C$_{14}$H$_{10}$N$_4$S$_2$ (space group P2$_1$/c, No. 14) was studied in r2SCAN+rVV10 shifted to the HSE06 gap, where its static refractive index n(0) equals 2.00, its high-frequency relative permittivity equals 4.01, its real refractive index (589 nm) equals 2.19, its long-wavelength refractive-index anisotropy equals 0.643, its birefringence at 589 nm equals 0.943 and its Abbe number equals 4.5.
Within r2SCAN+rVV10 shifted to the HSE06 gap, C$_9$H$_{18}$Cl$_4$N$_3$O$_2$P$_3$ (space group P$\bar{1}$, No. 2) is found to have a static refractive index n(0) of 1.65, a high-frequency relative permittivity of 2.71, a real refractive index (589 nm) of 1.66, a long-wavelength refractive-index anisotropy of 0.022, a birefringence at 589 nm of 0.023 and an Abbe number of 57.
triclinic KCdGeAs2 (space group P-1) was studied in r2SCAN+rVV10 shifted to the HSE06 gap, where its static refractive index n(0) equals 3.10, its high-frequency relative permittivity equals 9.58, its real refractive index (589 nm) equals 3.90, its long-wavelength refractive-index anisotropy equals 0.320, its birefringence at 589 nm equals 0.829 and its E$_{onset}$ (direct absorption, α = 1/μm) equals 1.61 eV.
Ba$_7$H$_{12}$Br$_2$ (space group P$\bar{6}$, No. 174) was studied in r2SCAN shifted to the HSE06 gap, where its static refractive index n(0) equals 1.92, its high-frequency relative permittivity equals 3.70, its real refractive index (589 nm) equals 1.98, its long-wavelength refractive-index anisotropy equals 0.018, its birefringence at 589 nm equals 0.025 and its Abbe number equals 21.
Within r2SCAN shifted to the HSE06 gap, Na2SrCdF6 (space group P21/c) is found to have a static refractive index n(0) of 1.42, a high-frequency relative permittivity of 2.03, a real refractive index (589 nm) of 1.43, a long-wavelength refractive-index anisotropy of 0.008, a birefringence at 589 nm of 0.008 and an Abbe number of 82.
Within r2SCAN+rVV10 shifted to the HSE06 gap, ZnHCl (space group P21/c) is found to have a static refractive index n(0) of 1.81, a high-frequency relative permittivity of 3.29, a real refractive index (589 nm) of 1.85, a long-wavelength refractive-index anisotropy of 0.026, a birefringence at 589 nm of 0.031 and an Abbe number of 34.
Within r2SCAN shifted to the HSE06 gap, Cs$_3$NaRe$_6$(CN)$_6$S$_8$ (space group Pmna, No. 53) is found to have a static refractive index n(0) of 2.27, a high-frequency relative permittivity of 5.14, a real refractive index (589 nm) of 2.40, a long-wavelength refractive-index anisotropy of 0.033, a birefringence at 589 nm of 0.036 and an Abbe number of 12.
Within r2SCAN+rVV10 shifted to the HSE06 gap, CaSn(H2PO2)6 (space group R-3) is found to have a static refractive index n(0) of 1.61, a high-frequency relative permittivity of 2.59, a real refractive index (589 nm) of 1.63, a long-wavelength refractive-index anisotropy of 0.034, a birefringence at 589 nm of 0.035 and an Abbe number of 57.
When ZnS (phase not stated) is measured, the refractive index is 2.356 (298 K). When ZnS (wurtzite, P63mc) is measured, the size of the birefringence is 0.02. When ZnS (zincblende, F-43m) is measured, the electronic permittivity is 5.105 (polycrystal, CVD multispectral grade, high-frequency limit). 10H-ZnS (space group P63mc) was studied in r2SCAN shifted to the HSE06 gap, where its static refractive index n(0) equals 2.28, its high-frequency relative permittivity equals 5.21, its real refractive index (589 nm) equals 2.37, its long-wavelength refractive-index anisotropy equals 0.003, its birefringence at 589 nm equals 0.004 and its Abbe number equals 20.
Fr$_4$AtBr$_3$ (space group Cmmm, No. 65) was studied in r2SCAN shifted to the HSE06 gap + SOC, where its static refractive index n(0) equals 1.71, its high-frequency relative permittivity equals 2.92, its real refractive index (589 nm) equals 1.75, its long-wavelength refractive-index anisotropy equals 0.003, its birefringence at 589 nm equals 0.003 and its Abbe number equals 24.
RbHgIrF$_6$ (space group P312, No. 149) was studied in r2SCAN shifted to the HSE06 gap + SOC, where its static refractive index n(0) equals 1.76, its high-frequency relative permittivity equals 3.08, its real refractive index (589 nm) equals 2.20, its long-wavelength refractive-index anisotropy equals 0.322, its birefringence at 589 nm equals 0.904 and its E$_{onset}$ (direct absorption, α = 1/μm) equals 1.98 eV.
Rb2GdYO4 (space group P-3m1) was studied in r2SCAN shifted to the HSE06 gap, where its static refractive index n(0) equals 1.84, its high-frequency relative permittivity equals 3.39, its real refractive index (589 nm) equals 1.87, its long-wavelength refractive-index anisotropy equals 0.062, its birefringence at 589 nm equals 0.066 and its Abbe number equals 41.
AuInS$_2$ (space group P6$_3$/mmc, No. 194) was studied in r2SCAN shifted to the HSE06 gap, where its static refractive index n(0) equals 2.57, its high-frequency relative permittivity equals 6.59, its real refractive index (589 nm) equals 2.76, its long-wavelength refractive-index anisotropy equals 0.336, its birefringence at 589 nm equals 0.358 and its E$_{onset}$ (direct absorption, α = 1/μm) equals 2.74 eV.
Within r2SCAN shifted to the HSE06 gap, Ca$_5$CrN$_5$ (space group C2/m, No. 12) is found to have a static refractive index n(0) of 3.08, a high-frequency relative permittivity of 9.50, a real refractive index (589 nm) of 2.61, a long-wavelength refractive-index anisotropy of 0.810, a birefringence at 589 nm of 0.777 and an E$_{onset}$ (direct absorption, α = 1/μm) of 0.77 eV.
InVF$_4$ (space group C2/c, No. 15) was studied in r2SCAN+U shifted to the HSE06 gap, where its static refractive index n(0) equals 1.87, its high-frequency relative permittivity equals 3.49, its real refractive index (589 nm) equals 1.98, its long-wavelength refractive-index anisotropy equals 0.123, its birefringence at 589 nm equals 0.263 and its E$_{onset}$ (direct absorption, α = 1/μm) equals 2.18 eV.
CuInZrSeS2 (space group Cmcm) was studied in r2SCAN shifted to the HSE06 gap, where its static refractive index n(0) equals 3.26, its high-frequency relative permittivity equals 10.6, its real refractive index (589 nm) equals 3.84, its long-wavelength refractive-index anisotropy equals 0.205, its birefringence at 589 nm equals 0.810 and its E$_{onset}$ (direct absorption, α = 1/μm) equals 1.25 eV.
Within r2SCAN shifted to the HSE06 gap, AgBiOS (space group Pcca, No. 54) is found to have a static refractive index n(0) of 2.93, a high-frequency relative permittivity of 8.59, a real refractive index (589 nm) of 3.25, a long-wavelength refractive-index anisotropy of 0.103, a birefringence at 589 nm of 0.184 and an E$_{onset}$ (direct absorption, α = 1/μm) of 2.55 eV.
Within r2SCAN+U+rVV10 shifted to the HSE06 gap, Sr$_2$PbMnCl$_8$ (space group P2/m, No. 10) is found to have a static refractive index n(0) of 1.78, a high-frequency relative permittivity of 3.19, a real refractive index (589 nm) of 1.82, a long-wavelength refractive-index anisotropy of 0.071, a birefringence at 589 nm of 0.079 and an Abbe number of 31.
Li$_3$RhNp$_2$Se$_6$ (space group C2/m, No. 12) was studied in r2SCAN shifted to the HSE06 gap, where its static refractive index n(0) equals 3.03, its high-frequency relative permittivity equals 9.18, its real refractive index (589 nm) equals 2.61, its long-wavelength refractive-index anisotropy equals 0.610, its birefringence at 589 nm equals 0.202 and its E$_{onset}$ (direct absorption, α = 1/μm) equals 1.28 eV.
Within r2SCAN+rVV10 shifted to the HSE06 gap, NdHoGeCl2 (space group P3m1) is found to have a static refractive index n(0) of 3.50, a high-frequency relative permittivity of 12.2, a real refractive index (589 nm) of 2.10, a long-wavelength refractive-index anisotropy of 1.126, a birefringence at 589 nm of 1.361 and an E$_{onset}$ (direct absorption, α = 1/μm) of 0.85 eV.
Within r2SCAN+rVV10 shifted to the HSE06 gap, Na$_2$HoPuTe$_4$ (space group P2/m, No. 10) is found to have a static refractive index n(0) of 2.57, a high-frequency relative permittivity of 6.63, a real refractive index (589 nm) of 2.82, a long-wavelength refractive-index anisotropy of 0.220, a birefringence at 589 nm of 0.300 and an E$_{onset}$ (direct absorption, α = 1/μm) of 1.83 eV.
Within r2SCAN+rVV10 shifted to the HSE06 gap, Rb$_2$Ag$_2$SnTe$_4$ (space group Fmm2, No. 42) is found to have a static refractive index n(0) of 2.78, a high-frequency relative permittivity of 7.75, a real refractive index (589 nm) of 3.76, a long-wavelength refractive-index anisotropy of 0.409, a birefringence at 589 nm of 1.460 and an E$_{onset}$ (direct absorption, α = 1/μm) of 1.67 eV.
WMoSe$_4$ (space group P$\bar{6}$m2, No. 187) was studied in r2SCAN shifted to the HSE06 gap + SOC, where its static refractive index n(0) equals 3.53, its high-frequency relative permittivity equals 12.5, its real refractive index (589 nm) equals 4.25, its long-wavelength refractive-index anisotropy equals 0.730, its birefringence at 589 nm equals 1.317 and its E$_{onset}$ (direct absorption, α = 1/μm) equals 1.68 eV.
Cs$_2$Rb$_2$BeSb$_2$ (space group R$\bar{3}$m, No. 166) was studied in r2SCAN+rVV10 shifted to the HSE06 gap, where its static refractive index n(0) equals 2.27, its high-frequency relative permittivity equals 5.17, its real refractive index (589 nm) equals 2.83, its long-wavelength refractive-index anisotropy equals 0.373, its birefringence at 589 nm equals 0.910 and its E$_{onset}$ (direct absorption, α = 1/μm) equals 2.10 eV.